First-principles data

crystal; symmetry; case; functional; remark; result
Cd5Cu; Cmmm; 8 GPa; PBEsol; -; density of states N(E) averaged over approximately E_F ± 0.2 eV 0.321 states/eV per atom
Zr7TiO4; P3m1; -; SevenNet-l3i5 (machine-learned potential); doubtful: it relaxed to a cell whose proportions differ from the given one's by over 8%; mean atomic volume 15.4 Å^3/atom
RbBS3; P21/c; -; r2SCAN; -; "ε_inf 3.72; phonon contribution to the static permittivity 3.33; refractive index n 1.93; birefringence δ 0.333; below-bandgap Fresnel reflectance 0.101; optical polarizability 13.6 Å³ per formula unit"
ZnSiF6 (zinc fluorosilicate); R-3; -; HSE06; -; "HSE06 frequency of the strongest IR mode 705 cm^-1; IR intensity of the strongest mode (HSE06) 1395 km/mol per formula unit; volume-normalised total infrared band strength at the HSE06 level 30.62 km/mol per Å³; fraction of the total IR intensity in the strongest line (HSE06) 49 %; highest Γ-point phonon frequency without LO–TO splitting (HSE06) 717 cm^-1"
Ti2PdC; P6_3/mmc; -; PBEsol+DMFT at 600 K with a fixed double counting, paramagnetic; -; "DMFT gap in the paramagnetic phase 0.0 eV; DMFT mass enhancement 1/Z 1.11; Sommerfeld coefficient γ per formula unit from DMFT 9.4 mJ/(mol K²); instantaneous local moment (DFT+DMFT) 1.556 Bohr magnetons; DMFT local moment m_loc on long timescales 0.10 Bohr magnetons"
La6MoO12; R-3; holes; r2SCAN+SOC; The holes are so heavy that they may hop rather than move in bands, which the calculation assumes; "thermoelectric power at 300 K and a carrier density of 1e+18 cm⁻³ 793 μV K⁻¹; thermoelectric power at 300 K and a carrier density of 1e+19 cm⁻³ 595 μV K⁻¹; thermoelectric power at 300 K and a carrier density of 1e+20 cm⁻³ 396 μV K⁻¹; thermoelectric power at 300 K and a carrier density of 1e+21 cm⁻³ 198 μV K⁻¹"
Pd6Au5S; Immm; -; r2SCAN; -; mean atomic volume 16.1 Å^3/atom
Ba3Au4; R-3; -; r2SCAN; -; "Ba 5p orbital occupancy per atom 6.0; occupied Ba 5p band center relative to the Fermi level -14.23 eV; Au 5d orbital occupancy per atom 9.8; occupied Au 5d band center relative to the Fermi level -4.55 eV"
nevskite (bismuth monoselenide); -; -; r2SCAN+rVV10; -; "Pugh ratio (K/G) 1.93; longitudinal sound velocity 2.76 km/s; shear-wave speed c_s 1.53 km/s; Debye velocity 1.70 km/s; Debye temperature 163 K; theoretical minimum κ_L 0.33 W/m-K"
C12H10AgN5O3; P-1; -; r2SCAN+rVV10; -; "silver electric field gradient (V_zz) -17.7 ×10²¹ V/m²; EFG asymmetry (Ag) 0.29"
CdGaSbS; R3m; absolute temperature 300 K; r2SCAN+rVV10; -; "cubic anharmonic force as a percentage of the harmonic force at classical thermal displacements 19; four-phonon percentage of the total scattering rate of heat-carrying phonons 18; percentage of lattice thermal conductivity from wave-like tunnelling 0.00"
BaCrP2O7; P-1; -; r2SCAN+U and HSE06; -; highest polar longitudinal optical phonon frequency 1258 cm^-1
LuScNi4; F-43m; -; r2SCAN; -; ΔE_f -0.47 eV per atom
β-strontium orthosilicate; P2_1/c; phosphorus atom occupying a silicon lattice site (P_Si); r2SCAN with HSE06 band edges; further charges may be stable; "(1+/1-) defect level above the top of the valence band 5.14 eV; (1+/1-) defect level below the bottom of the conduction band 1.20 eV"
Cu2GaAlS4; I-4; -; HSE06; -; calculated minimum direct band gap 2.65 eV
MgPu2Br6; C2/m; -; r2SCAN+rVV10; -; mean atomic volume 30.5 Å^3/atom
Nb4V3Mo4; C2/m; -; r2SCAN; -; bulk resistivity times mean free path along the axis where the product is largest 8.49 ×10⁻¹⁶ Ω m²
RbCaAcCl6; P-31c; -; r2SCAN+rVV10; -; "Rb 4p orbital occupancy per atom 6.0; band center ε_4p − E_VBM of occupied Rb states -7.93 eV; Ac 6d orbital occupancy per atom 1.5; Ac 5f orbital occupancy per atom 0.5; band center ε_5f − E_VBM of occupied Ac states -0.69 eV; Cl 3p orbital occupancy per atom 5.6"
CdSbI; P21/m; -; rVV10; without LO-TO splitting; highest phonon wavenumber at q = 0 (without LO–TO splitting) 174 cm^-1
r-boron nitride; R3m; -; r2SCAN+rVV10; -; "conduction-band density-of-states effective mass 1.6 m_0; conduction-band effective DOS at 300 K 5e+19 cm⁻³; m_h* 0.94 m_0; valence band DOS mass 6.0 m_0; N_v at 300 K 3.7e+20 cm⁻³"
CaCuSnS2; P4/nmm; -; r2SCAN; -; "crystallographic density D_x 4.35 g/cm^3; energy relative to competing phases 280 meV atom⁻¹; E_coh 3.93 eV per atom; N(E_F) 0.21 per eV per atom"
Sr2VO3(PO4); Cm; -; r2SCAN; signs depend on the cell's orientation; "second-order NLO tensor element d11 9.38 pm/V; second-order NLO tensor element d31 -2.11 pm/V; second-order NLO tensor element d33 -0.46 pm/V; second-order NLO tensor element d32 0.42 pm/V; second-order NLO tensor element d13 0.23 pm/V; second-order NLO tensor element d12 -0.04 pm/V"
WOI4; I4/m; -; r2SCAN; -; bulk elastic modulus 22 GPa
CrTi3S6; R-3; (11-26) surface, ending in 3 S over CrTi3; r2SCAN; -; direction-averaged surface stress (tensile positive) 0.6 N/m
C30H24CoN4O8; P-1; -; r2SCAN+rVV10; -; "C44 11.7 GPa; C55 23.2 GPa; C66 12.3 GPa; C14 1.9 GPa; C15 8.0 GPa; C16 -13.7 GPa"
Nb3In; Pm-3n; -; r2SCAN; has imaginary modes; "maximum imaginary frequency in the phonon spectrum (given as negative) -57 cm^-1; maximum phonon frequency 200 cm^-1"
NiPtSn2; P-3m1; -; r2SCAN; -; "avg. Bader charge (Ni) -0.28 e; avg. Bader charge (Pt) -1.07 e; avg. Bader charge (Sn) 0.68 e"
Hf3NbC2N2; R-3m; -; r2SCAN; -; "nitrogen electric field gradient (V_zz) -0.32 ×10²¹ V/m²; EFG asymmetry (N) 0.00; size of the N NMR quadrupolar coupling C_Q 0.159 MHz; highest zero-field quadrupole resonance frequency of the N nuclei 0.119 MHz"
SrCa3S4; Cmmm; -; r2SCAN; -; "√⟨u²⟩ per Cartesian component for Sr at 0 K 0.041 Å; √⟨u²⟩ per Cartesian component for Ca at 0 K 0.051 Å; √⟨u²⟩ per Cartesian component for S at 0 K 0.052 Å"
YPtGe2; Immm; -; r2SCAN; -; DOS(E_F) (with SOC) 0.26 per eV per atom
BaZrTe3; Pnma; (1 0 1) slab; r2SCAN; -; surface energy γ 0.31 J m-2
SrCu4Si; Cmmm; -; r2SCAN; -; N(E_F) 0.42 per eV per atom